Compound  Symmetry  Case  Theory  Remark  Result
LaCu₂GaGe  P4/nmm, No. 129  -  r2SCAN  -  shear modulus 56.8 GPa; Young's modulus 143 GPa; Poisson ratio 0.26; density 7.50 g/cm³; hydrostatic bulk modulus 99.5 GPa; universal anisotropy index 0.39
MgCdTe2  P3m1  Te on Cd's site  HSE06  further charges may be stable  transition level above valence band (+2/+1) 0.28 eV; transition level below conduction band (+2/+1) 1.94 eV; transition level above valence band (+1/0) 0.61 eV; transition level below conduction band (+1/0) 1.61 eV; transition level above valence band (0/-2) 1.65 eV; transition level below conduction band (0/-2) 0.57 eV
Zr₃NiRh₂Zn₃  P-62m, No. 189  -  r2SCAN  -  nearest neighbours (Ni–Zn) 2.45 Å; nearest neighbours (Rh–Zn) 2.69 Å; nearest neighbours (Zr–Rh) 2.74 Å
TiZn₂Ga  P4/mmm, No. 123  in the VZn₂Ga lattice  PBEsol  -  lowest optical phonon at the zone centre (negative if imaginary) 164.8 cm⁻¹; resistivity from phonons at 300 K (in the basal plane) 7.652 μΩ cm; resistivity from phonons at 300 K (along c) 10.22 μΩ cm; electron-phonon coupling constant λ 0.152; electrons' mean free path at 300 K 17.96 nm
Rb₂Se(111) [Fm-3m] covered by Ti₂AlC(0001) [P6₃/mmc]  -  -  r2SCAN+rVV10  this method failed a lab check: work of separation  work of separation 1.13 J/m²
Cu₂MgSnTe₄  I-4, No. 82  hydrogen interstitial defect (Hᵢ), optimal growth conditions for forming the defect  r2SCAN+rVV10 with HSE06 band edges  -  formation energy with Fermi level at valence band top (charge +1) 1.32 eV; formation energy with Fermi level at valence band top (charge 0) 2.01 eV; formation energy with Fermi level at valence band top (charge -1) 3.08 eV
KNaSb₂Se₄(-111) surface  P1, No. 1  -  r2SCAN+rVV10  -  surface energy 0.24 J/m²
BaSn₃O₄(100) surface  P2₁/c, No. 14  slab: large  the study of adsorption in HSE06 (starting from r2SCAN+rVV10's structures)  -  adsorption energy of H by HSE06 0.72 eV
RaSrAs₆  Cm, No. 8  -  r2SCAN+rVV10  -  permittivity at 633 nm (ε1) 14; permittivity at 633 nm (ε2) 6.0
La₆O₈Se  R-3, No. 148  -  r2SCAN  -  highest phonon frequency 524 cm-1; highest longitudinal phonon frequency at gamma 523 cm-1; mean phonon frequency 236 cm-1; Debye temperature of the mean phonon frequency 452 K; widest phonon gap 7 cm-1; zero point energy 43.8 meV/atom
RbGeF3  Pna21  (031) surface  r2SCAN  perhaps lowered by a distortion  surface energy 0.22 J/m²
CaBi₂S₄  R-3m, No. 166  -  r2SCAN+rVV10  -  mean electron mass 0.31 electron masses
La2Ti2O7  C2/m  at 600 K  r2SCAN  -  frequency below which heat is carried (50%) 58 cm-1; frequency below which heat is carried (90%) 329 cm-1
RbIF  I4/mmm  on the lattice of CsIF  PBE0  -  calculated band gap 3.32 eV
Pa-3 PtP2(100) on I41/amd Mg2NF(001)  -  -  r2SCAN+rVV10  -  work of separation 1.46 J/m²; shortest distance across 1.80 Å; interface dipole 2.85 eV
C₇H₄Cl₂N₄  P2₁/c, No. 14  -  r2SCAN+rVV10  -  electron mass (at 17° from the normal to the ab plane) 1.7 m_e; electron mass (along b) 2.6 m_e; electron mass (at 17° from a) 3.6 m_e
Rb₂LaBiS₄  P2/m, No. 10  -  r2SCAN0  -  calculated smallest direct gap 3.739 eV
Mn₅Al₂Si₃  C2/m, No. 12  -  r2SCAN  -  calculated band gap 0.00 eV
Cmc21 Bi2SiO5(100) on C2/c BiO2(100)  -  -  r2SCAN+rVV10 with HSE06 band edges  -  valence offset (film less substrate) 0.44 eV
BaSnF₆ (barium hexafluorostannate)  Fm-3m, No. 225  +1.6% equibiaxial strain in (111)  PBEsol  -  volume 23.6 Å³ per atom
Au₃AgZn₄  R-3m, No. 166  applied [0001]–[11-20] shear of +1.12%  PBEsol  -  lowest optical phonon at the zone centre (negative if imaginary) 43.60 cm⁻¹
Ti₈AlC₄  I4/m, No. 87  -  r2SCAN+DMFT at 600 K with a fixed double counting, paramagnetic  -  paramagnet's gap by DMFT 0.0 eV; mass enhancement by DMFT 1.13; largest instantaneous local moment along one axis by DMFT 1.56 μB; paramagnet's largest lasting local moment along one axis by DMFT 0.08 μB
interface of Al₀.₆₈₇₅Ga₀.₃₁₂₅As₀.₁₈₇₅Sb₀.₈₁₂₅ with AlGaSb (43.75% Al), (001) orientation, at the in-plane lattice constant of AlSb  -  -  HSE06+SOC  -  electron barrier from the first layer into the second 0.011 eV; hole barrier from the first layer into the second -0.154 eV; calculated first layer's gap 1.222 eV; calculated second layer's gap 1.079 eV
BaSrCa₂Sb₂O  I4mm, No. 107  -  vdW-DF3-opt2  without LO-TO splitting  top optical phonon 294 cm⁻¹
Sr2RhCu  R3m  -  r2SCAN+rVV10  -  elastic constant (C11) 76.0 GPa; elastic constant (C12) 30.0 GPa; elastic constant (C13) 9.5 GPa; elastic constant (C33) 36.8 GPa; elastic constant (C44) 4.7 GPa; elastic constant (C14) 2.2 GPa
NpSnBr₆  C2/m, No. 12  -  r2SCAN+rVV10  -  energy of formation -1.31 eV per atom
Si₃N₄(10-10) [P6₃/m]/BiFeO₃(11-20) [R3c]  -  -  r2SCAN+rVV10 with HSE06 band edges  -  valence offset (film less substrate) 0.614 eV; conduction offset (film less substrate) 3.02 eV
C₂₈H₂₆Mn₂N₄O₁₀  P-1, No. 2  -  r2SCAN+rVV10  -  electron mass (at 6° from [1−10]) 2.0 m_e; electron mass (at 10° from [110]) 4.5 m_e
C₈H₁₂Br₂N₅ORe  P-1, No. 2  -  r2SCAN+rVV10  -  quadrupole coupling size (O) 8.34 MHz; highest NQR line (O) 2.50 MHz
NiSiTe  Pca21  -  HSE06+SOC  -  undoped Seebeck coefficient with scattering by density of states (300 K) -2 μV/K; undoped Seebeck coefficient with scattering by density of states (600 K) -9 μV/K; undoped Seebeck coefficient with scattering by density of states (900 K) -11 μV/K
Mg2NiIn  P4/mmm  -  r2SCAN  -  states at the Fermi level per eV per atom of its element (Ni 3d) 0.49; states at the Fermi level per eV per atom of its element (In 5s) 0.081; states at the Fermi level per eV per atom of its element (In 5p) 0.40
LiCu₃ZrSe₄  P-43m, No. 215  -  r2SCAN  -  energy above hull 29 meV/atom; cohesive energy 4.06 eV/atom; density 5.12 g/cm³